First-principles data

At the r²SCAN level, Mg5CuAu6 in Immm shows an unscreened Drude ħω_p of 7.74 eV, a lowest of the three principal unscreened plasma energies of 7.37 eV, a −ε′/ε″ (633 nm) of 1.7, a percentage of solar radiation absorbed by an opaque slab of 16 %, a luminous transmittance T_lum for a 10 nm thin film of 25 % and a width of the hyperbolic frequency range of 0.00 eV.
At the r²SCAN+rVV10 level, melt-quenched amorphous 56Bi2O3–44Ta2O5 (mol%) (remark: a learned potential made the glass) shows a cv (harmonic, 500 K) of 0.292 J g⁻¹ K⁻¹ and a cv (harmonic, 600 K) of 0.301 J g⁻¹ K⁻¹.
At the r²SCAN level, Hf2CrLi2S6 in #12 shows a cohesive energy including spin-orbit coupling of 4.88 eV/atom.
According to r²SCAN+rVV10, CuGaGeTe4 in I-4 (at 300 K) has a cubic-to-harmonic force ratio in percent at classical thermal displacements of 19, a percent of heat-carrying phonon scattering due to four-phonon processes of 8 and a Wigner coherence term as a percentage of total κL of 1.